{"formula": "Sc3HfC2Se2", "sg": "P3m1, trigonal", "xc": "DFT-r2SCAN", "minimum hafnium–carbon bond distance d_min [Å]": 2.30, "minimum scandium–carbon bond distance d_min [Å]": 2.32, "minimum scandium–selenium bond distance d_min [Å]": 2.72, "minimum hafnium–selenium bond distance d_min [Å]": 2.75}
{"formula": "BaHf(PO4)2", "sg": "P-3, trigonal", "xc": "DFT-r2SCAN", "minimum phosphorus–oxygen bond distance d_min [Å]": 1.51, "minimum hafnium–oxygen bond distance d_min [Å]": 2.06, "minimum barium–oxygen bond distance d_min [Å]": 3.00}
{"formula": "KSn3As3", "sg": "Pnma, orthorhombic", "xc": "r2SCAN+rVV10", "minimum tin–arsenic bond distance d_min [Å]": 2.59, "minimum potassium–arsenic bond distance d_min [Å]": 3.34}
{"formula": "CrPSe4", "sg": "C2/m, monoclinic", "xc": "r2SCAN+rVV10", "minimum phosphorus–selenium bond distance d_min [Å]": 2.18, "minimum chromium–selenium bond distance d_min [Å]": 2.52}
{"formula": "MnPd8In2", "sg": "C2/m, monoclinic", "xc": "DFT-r2SCAN", "minimum manganese–palladium bond distance d_min [Å]": 2.68, "minimum palladium–indium bond distance d_min [Å]": 2.68, "shortest Pd–Pd distance [Å]": 2.72}
{"formula": "CsCuPaTe4", "sg": "P2_1/m, monoclinic", "xc": "r2SCAN+rVV10", "minimum copper–tellurium bond distance d_min [Å]": 2.52, "minimum protactinium–tellurium bond distance d_min [Å]": 2.96, "minimum cesium–tellurium bond distance d_min [Å]": 3.67}
{"formula": "FeCoB2", "sg": "Amm2, orthorhombic", "xc": "DFT-r2SCAN", "shortest B–B distance [Å]": 1.82, "minimum iron–boron bond distance d_min [Å]": 2.09, "minimum cobalt–boron bond distance d_min [Å]": 2.10}
{"formula": "Y5Ga2Sn", "sg": "I4/mcm, tetragonal", "xc": "DFT-r2SCAN", "shortest Ga–Ga distance [Å]": 2.89, "minimum yttrium–gallium bond distance d_min [Å]": 3.03, "minimum yttrium–tin bond distance d_min [Å]": 3.30}
{"formula": "C13H14FNO7S", "sg": "P2_1, monoclinic", "xc": "r2SCAN+rVV10", "minimum hydrogen–oxygen bond distance d_min [Å]": 0.97, "minimum hydrogen–nitrogen bond distance d_min [Å]": 1.03, "minimum carbon–hydrogen bond distance d_min [Å]": 1.08, "minimum carbon–oxygen bond distance d_min [Å]": 1.24, "minimum carbon–fluorine bond distance d_min [Å]": 1.35, "shortest C–C distance [Å]": 1.38}
{"formula": "La2CuIrO6", "sg": "P21/m", "xc": "r2SCAN+U", "minimum copper–oxygen bond distance d_min [Å]": 1.94, "minimum iridium–oxygen bond distance d_min [Å]": 2.01, "minimum lanthanum–oxygen bond distance d_min [Å]": 2.36}
{"formula": "HfTi2Ni4As4", "sg": "Pm", "xc": "DFT-r2SCAN", "minimum nickel–arsenic bond distance d_min [Å]": 2.30, "minimum hafnium–arsenic bond distance d_min [Å]": 2.58, "minimum titanium–arsenic bond distance d_min [Å]": 2.61}
{"formula": "CsAgPaTe4", "sg": "P21/m", "xc": "r2SCAN+rVV10", "minimum silver–tellurium bond distance d_min [Å]": 2.67, "minimum protactinium–tellurium bond distance d_min [Å]": 2.98, "minimum cesium–tellurium bond distance d_min [Å]": 3.72}
{"formula": "scheelite-type KOsO4", "xc": "DFT-r2SCAN", "minimum osmium–oxygen bond distance d_min [Å]": 1.74, "minimum potassium–oxygen bond distance d_min [Å]": 2.78}
{"formula": "La2ZnAl", "sg": "Pmm2, orthorhombic", "xc": "DFT-r2SCAN", "minimum zinc–aluminum bond distance d_min [Å]": 3.08, "minimum lanthanum–zinc bond distance d_min [Å]": 3.18, "minimum lanthanum–aluminum bond distance d_min [Å]": 3.22}
{"formula": "BiAlTeCl4", "sg": "I-4, tetragonal", "xc": "r2SCAN+rVV10", "minimum aluminum–chlorine bond distance d_min [Å]": 2.12, "minimum bismuth–tellurium bond distance d_min [Å]": 2.97}
{"formula": "Mg2Ir5GaB2", "sg": "P4/mbm, tetragonal", "xc": "DFT-r2SCAN", "minimum iridium–boron bond distance d_min [Å]": 2.16, "minimum iridium–gallium bond distance d_min [Å]": 2.58, "minimum magnesium–boron bond distance d_min [Å]": 2.63}